{"compound": "Hf₄Ir₅Zn", "space_group": "#123", "method": "DFT (r2SCAN)", "unit cell volume [Å³]": 167.1, "number of formula units Z": 1, "volume per atom [Å³]": 16.71}
{"compound": "TaCoNi2", "space_group": "Fmmm", "method": "PET-OMat-S (machine-learned potential)", "unit cell volume [Å³]": 196.0, "number of formula units Z": 4}
{"compound": "AlGaIn₂P₄", "space_group": "#25", "method": "DFT (r2SCAN)", "unit cell volume [Å³]": 183.7, "number of formula units Z": 1, "volume per atom [Å³]": 22.96}
{"compound": "Hf2Au", "space_group": "I4/mmm", "method": "BEEF-vdW", "unit cell volume (Z = 2) [Å³]": 124.6}
{"compound": "Au₄PbSb₄Sn", "space_group": "#12", "method": "optPBE-vdW", "unit cell volume [Å³]": 518.8, "number of atoms in the cell": 20}
{"compound": "AgAl₆AuTi₈", "space_group": "#139", "method": "MACE-MPA-0 (machine-learned potential)", "unit cell volume [Å³]": 524.3, "number of formula units Z": 2}
{"compound": "Ga₅O₁₂Pu₃", "space_group": "#230", "method": "DFT (r2SCAN)", "unit cell volume (Z = 8) [Å³]": 1963}
{"compound": "AlAsNiSe", "space_group": "#164", "method": "r2SCAN+rVV10", "unit cell volume (Z = 2) [Å³]": 162.0}
{"compound": "O₅SV", "space_group": "#62", "method": "DFT (PBE)", "unit cell volume (28 atoms) [Å³]": 373.5}
{"compound": "C₄Hf₁₂Mg₃N₁₂Y", "space_group": "#42", "method": "DFT (r2SCAN)", "unit cell volume [Å³]": 1516, "number of formula units Z": 4, "volume per atom [Å³]": 11.84}
{"compound": "AgAlY", "space_group": "#189", "method": "LAK", "unit cell volume [Å³]": 199.4, "number of formula units Z": 3}
{"compound": "Fe2AsS3", "space_group": "Pm", "method": "DFT (r2SCAN)", "unit cell volume [Å³]": 85.32, "number of atoms in the cell": 6}
{"compound": "H-type La₂O₇Si₂", "method": "DFT (r2SCAN)", "unit cell volume [Å³]": 582.1, "number of formula units Z": 4}
{"compound": "Fe₃Ni₄Pt", "space_group": "#139", "method": "DFT (PBEsol)", "unit cell volume [Å³]": 182.8, "number of formula units Z": 2}
{"compound": "Ge₂Pd₃", "space_group": "#164", "method": "PET-MAD-S 1.6 (machine-learned potential)", "unit cell volume [Å³]": 83.59, "number of formula units Z": 1, "volume per atom [Å³]": 16.72}
{"compound": "Hf4NiRu3", "space_group": "Pmmm", "method": "DFT (r2SCAN)", "unit cell volume [Å³]": 133.4, "number of formula units Z": 1, "volume per atom [Å³]": 16.68}